ordered Mg0.2Cd0.8O (space group I-4, No. 82) / HSE06 + spin-orbit coupling / intrinsic a-axis conductivity per unit relaxation time (σa/τ) at T = 900 K 0.00049 ×10¹⁸ per Ω m s / ratio of c-axis electrical conductivity to relaxation time at 900 K without doping 0.00049 ×10¹⁸ per Ω m s
CoTl2F4 (space group C2/m, No. 12) / r2SCAN+U / electric field gradient Vzz at Tl -2.70 ×10²¹ V/m² / EFG asymmetry parameter η at the Tl site 0.27 / electric field gradient Vzz at Co 9.58 ×10²¹ V/m² / EFG asymmetry parameter η at the Co site 0.16 / magnitude of the Co quadrupole coupling constant 97.3 MHz / position of the highest-frequency peak in the cobalt NQR spectrum 20.8 MHz
AgCoS2 (space group R-3m) / r2SCAN meta-GGA / shear elastic modulus 33.8 GPa / Young's modulus of elasticity 91.1 GPa / Poisson's ratio 0.35 / crystallographic density Dx 5.59 g cm⁻³ / bulk modulus 97.4 GPa / universal anisotropy factor AU 5.6
Pb2ZrTiO6 (space group Cm), holes / HSE06 + spin-orbit coupling / (S²σ/τ)_max at T = 300 K 10 ×10¹⁰ W/(m K² s) / (S²σ/τ)_max at T = 600 K 31 ×10¹⁰ W/(m K² s) / (S²σ/τ)_max at T = 900 K 52 ×10¹⁰ W/(m K² s)
barium zinc fluoride (space group Pnma, No. 62) / HSE06 hybrid DFT / theoretical minimum direct band gap 7.11 eV / theoretical fundamental gap including spin–orbit effects 7.01 eV
Pd5CaSi3 (space group Pnma, No. 62) / r2SCAN meta-GGA / Pd–Si nearest-neighbor distance 2.34 Å / Ca–Si nearest-neighbor distance 3.04 Å
Na2KH3 (space group P-3m1, No. 164) / r2SCAN meta-GGA / mh (∥ ab) 2.5 m0 / c-axis hole mass mh,c 2.6 m0
InVO4 (space group Cmcm), N on O's site, site 8g at 0.24 0.98 0.25 / r2SCAN with HSE06 band edges / number of unpaired electrons (q = +1) 2 / number of unpaired electrons (q = 0) 1 / number of unpaired electrons (q = -1) 0.00
MnPd9Ag2 (space group P4/mmm) / r2SCAN meta-GGA / mean Mn Bader volume 10.7 Å^3 / mean Pd Bader volume 15.8 Å^3 / mean Ag Bader volume 14.9 Å^3
CaAl3Si (space group I4mm) / r2SCAN meta-GGA / electric field gradient Vzz at Ca -0.09 ×10²¹ V/m² / EFG asymmetry parameter η at the Ca site 0.97 / magnitude of the Ca quadrupole coupling constant 0.090 MHz / position of the highest-frequency peak in the calcium NQR spectrum 0.017 MHz / electric field gradient Vzz at Si -0.24 ×10²¹ V/m² / EFG asymmetry parameter η at the Si site 0.26
Sc2Mg3Zn2 (space group Cmmm) / r2SCAN meta-GGA / max. atomic-sphere spin moment ms 0.26 μ_B
CaGa2As2O7 (space group R32) / HSE06 hybrid DFT / high-frequency dielectric constant 3.05 / refractive index 1.75 / Δn 0.114 / optical reflectivity at photon energies below Eg 0.074 / electronic polarizability 17.7 Å³ per formula unit